Simulation summary

| Compound | Symmetry | Method | Result |
|---|---|---|---|
| Ac1 As1 O1 Zn1 | P4/nmm | DFT (r2SCAN) | cell volume V (Z = 2) 163.2 Å³ |
| ZrPtPdIn | F-43m | DFT (PBEsol) | cell volume V (16 atoms) 280.8 Å³ |
| K2ZnI4 | P21 | r2SCAN+rVV10 | volume of the unit cell (14 atoms) 557.6 Å³ |
| HfNi2As2 | I4/mmm | AM05 | unit cell volume 144.6 Å³; number of formula units Z 2 |
| Ge1 Sc2 Se5 | Pmm2 | r2SCAN+rVV10 | unit cell volume 1956 Å³; number of atoms in the cell 80; volume per atom 24.45 Å³ |
| Br1 Eu1 F4 Y1 | P4/nmm | DFT (r2SCAN) | unit cell volume 260.4 Å³; number of atoms in the cell 14; volume per atom 18.60 Å³ |
| Ag2 Cu1 Ga1 Se4 | I4̄ | DFT (r2SCAN) | unit cell volume 380.8 Å³; number of formula units Z 2 |
| SrSc2O4 | Fd-3m | DFT (r2SCAN) | cell volume 793.0 Å³; number of formula units Z 8; volume per atom 14.16 Å³ |
| Mo2 Ta1 W1 | F4̄3m | SevenNet-l3i5 (machine-learned potential) | unit cell volume 263.8 Å³; number of formula units Z 4 |
| Ag1 Ba1 Li1 S4 Sn1 | I4̄ | DFT (r2SCAN) | unit-cell volume 392.0 Å³; number of atoms in the cell 16 |
| low quartz (silicon dioxide) | - | WC | volume of the unit cell 111.1 Å³; number of formula units Z 3 |
| Al1 Ga1 In1 P3 | P3m1 | PET-OMat-S (machine-learned potential) | volume of the conventional unit cell (Z = 2) 271.6 Å³ |